DFT results

* rhombohedral La3YO6 (No. 148): r2SCAN n-type DOS effective mass 0.61 mₑ, conduction-band effective DOS at 300 K 1.2e+19 cm⁻³, energy separation between the two lowest conduction bands 0.54 eV, hole eff. mass 7.8 mₑ, effective hole mass for density of states calculations 17 mₑ, effective density of states in the valence band at 300 K 1.7e+21 cm⁻³
* orthorhombic Ca2PuO6 (No. 58): r2SCAN n-type DOS effective mass 29 mₑ, conduction-band effective DOS at 300 K 4e+21 cm⁻³, separation between the lowest conduction band and the next one of the same spin 0.00 eV, hole eff. mass 2.7 mₑ, effective hole mass for density of states calculations 2.5 mₑ, effective density of states in the valence band at 300 K 9.9e+19 cm⁻³
* orthorhombic K2NbO2F3 (No. 62): r2SCAN n-type DOS effective mass 8.0 mₑ, conduction-band effective DOS at 300 K 5.6e+20 cm⁻³, energy separation between the two lowest conduction bands 0.00 eV, hole eff. mass 12 mₑ, effective hole mass for density of states calculations 15 mₑ, effective density of states in the valence band at 300 K 1.5e+21 cm⁻³
* monoclinic ordered Mg0.5Hg0.5Se (No. 11): r²SCAN+rVV10 n-type DOS effective mass 0.14 mₑ, conduction-band effective DOS at 300 K 1.3e+18 cm⁻³, energy separation between the two lowest conduction bands 0.72 eV, hole eff. mass 0.42 mₑ, effective hole mass for density of states calculations 1.6 mₑ, effective density of states in the valence band at 300 K 5e+19 cm⁻³
* orthorhombic C14H15NO2 (No. 41): r²SCAN+rVV10 n-type DOS effective mass 2.6 mₑ, conduction-band effective DOS at 300 K 1e+20 cm⁻³, energy separation between the two lowest conduction bands 0.49 eV, effective hole mass for density of states calculations 22 mₑ, effective density of states in the valence band at 300 K 2.5e+21 cm⁻³, energy separation between the two highest valence bands 0.00 eV
* orthorhombic Ag2CuCl2F (No. 36): r²SCAN+rVV10 n-type DOS effective mass 0.83 mₑ, conduction-band effective DOS at 300 K 1.9e+19 cm⁻³, energy separation between the two lowest conduction bands 2.33 eV, hole eff. mass 8.7 mₑ, effective hole mass for density of states calculations 14 mₑ, effective density of states in the valence band at 300 K 1.3e+21 cm⁻³
* Cs2CuMnI6 (I4/mmm): r²SCAN+U+rVV10 n-type DOS effective mass 2.3 mₑ, conduction-band effective DOS at 300 K 8.9e+19 cm⁻³, separation between the lowest conduction band and the next one of the same spin 2.11 eV, energy separation to the opposite-spin conduction band minimum 1.71 eV, hole eff. mass 0.83 mₑ, effective hole mass for density of states calculations 1.5 mₑ
* triclinic MnBr2F8 (No. 2): r²SCAN+rVV10 n-type DOS effective mass 9.6 mₑ, conduction-band effective DOS at 300 K 7.4e+20 cm⁻³, separation between the lowest conduction band and the next one of the same spin 1.28 eV, energy separation to the opposite-spin conduction band minimum 0.81 eV, hole eff. mass 8.1 mₑ, effective hole mass for density of states calculations 8.2 mₑ
* monoclinic Li2Bi(CO3)(PO4) (No. 4): r2SCAN n-type DOS effective mass 5.9 mₑ, conduction-band effective DOS at 300 K 3.6e+20 cm⁻³, energy separation between the two lowest conduction bands 0.00 eV, hole eff. mass 1.5 mₑ, effective hole mass for density of states calculations 7.4 mₑ, effective density of states in the valence band at 300 K 5.1e+20 cm⁻³
* bastnäsite-(Ce) (Ce(CO3)F): r²SCAN+U n-type DOS effective mass 32 mₑ, conduction-band effective DOS at 300 K 4.6e+21 cm⁻³, separation between the lowest conduction band and the next one of the same spin 0.00 eV, energy separation to the opposite-spin conduction band minimum 0.83 eV, effective hole mass for density of states calculations 21 mₑ, effective density of states in the valence band at 300 K 2.4e+21 cm⁻³
* monoclinic C5H4CaN2O5 (No. 14): r²SCAN+rVV10 n-type DOS effective mass 4.9 mₑ, conduction-band effective DOS at 300 K 2.7e+20 cm⁻³, energy separation between the two lowest conduction bands 0.03 eV, hole eff. mass 2.5 mₑ, effective hole mass for density of states calculations 4.3 mₑ, effective density of states in the valence band at 300 K 2.2e+20 cm⁻³
* Rb2ZrSi3O9 (P63/m): r2SCAN n-type DOS effective mass 0.59 mₑ, conduction-band effective DOS at 300 K 1.1e+19 cm⁻³, energy separation between the two lowest conduction bands 0.09 eV, hole eff. mass 5.4 mₑ, effective hole mass for density of states calculations 11 mₑ, effective density of states in the valence band at 300 K 8.8e+20 cm⁻³
* monoclinic MgV3O4F4 (No. 6): r²SCAN+U n-type DOS effective mass 7.2 mₑ, conduction-band effective DOS at 300 K 4.8e+20 cm⁻³, separation between the lowest conduction band and the next one of the same spin 0.15 eV, energy separation to the opposite-spin conduction band minimum 1.04 eV, hole eff. mass 11 mₑ, effective hole mass for density of states calculations 7.8 mₑ
* monoclinic Na5LiMn2(CO3)2(PO4)2 (No. 6): r²SCAN+U n-type DOS effective mass 0.58 mₑ, conduction-band effective DOS at 300 K 1.1e+19 cm⁻³, separation between the lowest conduction band and the next one of the same spin 0.93 eV, effective hole mass for density of states calculations 18 mₑ, effective density of states in the valence band at 300 K 2e+21 cm⁻³, valence-band separation E_v1 − E_v2 within the VBM spin channel 0.04 eV
* T-YTaO4 (No. 88): r2SCAN n-type DOS effective mass 8.3 mₑ, conduction-band effective DOS at 300 K 6e+20 cm⁻³, energy separation between the two lowest conduction bands 0.00 eV, hole eff. mass 2.8 mₑ, effective hole mass for density of states calculations 5.4 mₑ, effective density of states in the valence band at 300 K 3.1e+20 cm⁻³
* orthorhombic Rb2LiVO4 (No. 36): r2SCAN n-type DOS effective mass 10 mₑ, conduction-band effective DOS at 300 K 8.2e+20 cm⁻³, energy separation between the two lowest conduction bands 0.02 eV, hole eff. mass 5.5 mₑ, effective hole mass for density of states calculations 6.6 mₑ, effective density of states in the valence band at 300 K 4.2e+20 cm⁻³
* monoclinic K3Ba2PaO6 (No. 12): r2SCAN n-type DOS effective mass 9.0 mₑ, conduction-band effective DOS at 300 K 6.8e+20 cm⁻³, energy separation between the two lowest conduction bands 0.37 eV, hole eff. mass 4.2 mₑ, effective hole mass for density of states calculations 8.3 mₑ, effective density of states in the valence band at 300 K 6.1e+20 cm⁻³
* ZnScInS3 (Cmcm): r2SCAN n-type DOS effective mass 3.3 mₑ, conduction-band effective DOS at 300 K 1.5e+20 cm⁻³, energy separation between the two lowest conduction bands 0.00 eV, hole eff. mass 0.65 mₑ, effective hole mass for density of states calculations 0.74 mₑ, effective density of states in the valence band at 300 K 1.6e+19 cm⁻³
* monoclinic C7H5CdN3S2 (No. 14): r²SCAN+rVV10 n-type DOS effective mass 16 mₑ, conduction-band effective DOS at 300 K 1.7e+21 cm⁻³, energy separation between the two lowest conduction bands 0.00 eV, hole eff. mass 7.8 mₑ, effective hole mass for density of states calculations 9.5 mₑ, effective density of states in the valence band at 300 K 7.4e+20 cm⁻³
* orthorhombic RbKCdSn (No. 38): r2SCAN n-type DOS effective mass 0.69 mₑ, conduction-band effective DOS at 300 K 1.4e+19 cm⁻³, energy separation between the two lowest conduction bands 0.63 eV, hole eff. mass 0.96 mₑ, effective hole mass for density of states calculations 1.1 mₑ, effective density of states in the valence band at 300 K 2.8e+19 cm⁻³
* CsRbGeOS2 (C2/m): r²SCAN+rVV10 n-type DOS effective mass 0.44 mₑ, conduction-band effective DOS at 300 K 7.3e+18 cm⁻³, energy separation between the two lowest conduction bands 1.17 eV, hole eff. mass 3.5 mₑ, effective hole mass for density of states calculations 5.2 mₑ, effective density of states in the valence band at 300 K 3e+20 cm⁻³
* PbZnF6 (R-3): r2SCAN n-type DOS effective mass 0.66 mₑ, conduction-band effective DOS at 300 K 1.3e+19 cm⁻³, hole eff. mass 2.6 mₑ, effective hole mass for density of states calculations 12 mₑ, effective density of states in the valence band at 300 K 1e+21 cm⁻³, energy separation between the two highest valence bands 0.00 eV
* orthorhombic Ba2Nb2O7 (No. 36): r2SCAN n-type DOS effective mass 1.8 mₑ, conduction-band effective DOS at 300 K 6e+19 cm⁻³, energy separation between the two lowest conduction bands 0.06 eV, hole eff. mass 3.4 mₑ, effective hole mass for density of states calculations 10 mₑ, effective density of states in the valence band at 300 K 8.2e+20 cm⁻³
* K4ZnPu3O12 (Im-3m): r2SCAN n-type DOS effective mass 8.3 mₑ, conduction-band effective DOS at 300 K 6e+20 cm⁻³, separation between the lowest conduction band and the next one of the same spin 0.00 eV, energy separation to the opposite-spin conduction band minimum 1.07 eV, hole eff. mass 1.3 mₑ, effective hole mass for density of states calculations 1.1 mₑ
* monoclinic Rb2PbTeS (No. 11): r²SCAN+rVV10 n-type DOS effective mass 1.5 mₑ, conduction-band effective DOS at 300 K 4.6e+19 cm⁻³, energy separation between the two lowest conduction bands 0.95 eV, hole eff. mass 0.86 mₑ, effective hole mass for density of states calculations 2.5 mₑ, effective density of states in the valence band at 300 K 9.8e+19 cm⁻³
* PtI3 (C2/c): r²SCAN+rVV10 n-type DOS effective mass 0.41 mₑ, conduction-band effective DOS at 300 K 6.5e+18 cm⁻³, energy separation between the two lowest conduction bands 0.44 eV, hole eff. mass 2.4 mₑ, effective hole mass for density of states calculations 3.6 mₑ, effective density of states in the valence band at 300 K 1.7e+20 cm⁻³
* cubic HfVIrAl (No. 216): r2SCAN n-type DOS effective mass 3.7 mₑ, conduction-band effective DOS at 300 K 1.8e+20 cm⁻³, separation between the lowest conduction band and the next one of the same spin 0.33 eV, energy separation to the opposite-spin conduction band minimum 0.33 eV, hole eff. mass 0.47 mₑ, effective hole mass for density of states calculations 0.58 mₑ
* monoclinic RbMgZnBr5 (No. 15): r²SCAN+rVV10 n-type DOS effective mass 0.34 mₑ, conduction-band effective DOS at 300 K 5e+18 cm⁻³, energy separation between the two lowest conduction bands 0.70 eV, hole eff. mass 3.2 mₑ, effective hole mass for density of states calculations 4.7 mₑ, effective density of states in the valence band at 300 K 2.6e+20 cm⁻³
* Tl2PbPaCl8 (Pmmm): r²SCAN+rVV10 n-type DOS effective mass 15 mₑ, conduction-band effective DOS at 300 K 1.4e+21 cm⁻³, separation between the lowest conduction band and the next one of the same spin 0.04 eV, hole eff. mass 46 mₑ, effective hole mass for density of states calculations 16 mₑ, effective density of states in the valence band at 300 K 1.6e+21 cm⁻³
* trigonal Li2BaMg(PO4)2 (No. 147): r2SCAN n-type DOS effective mass 0.50 mₑ, conduction-band effective DOS at 300 K 8.7e+18 cm⁻³, energy separation between the two lowest conduction bands 1.28 eV, hole eff. mass 4.5 mₑ, effective hole mass for density of states calculations 9.3 mₑ, effective density of states in the valence band at 300 K 7.1e+20 cm⁻³
* triclinic C18H32Cl2CoN12O4 (No. 2): r²SCAN+rVV10 n-type DOS effective mass 14 mₑ, conduction-band effective DOS at 300 K 1.3e+21 cm⁻³, separation between the lowest conduction band and the next one of the same spin 1.38 eV, energy separation to the opposite-spin conduction band minimum 1.38 eV, effective hole mass for density of states calculations 13 mₑ, effective density of states in the valence band at 300 K 1.2e+21 cm⁻³
* rhombohedral PtBr (No. 166): r²SCAN+rVV10 n-type DOS effective mass 2.1 mₑ, conduction-band effective DOS at 300 K 7.7e+19 cm⁻³, energy separation between the two lowest conduction bands 1.42 eV, hole eff. mass 0.38 mₑ, effective hole mass for density of states calculations 0.35 mₑ, effective density of states in the valence band at 300 K 5.3e+18 cm⁻³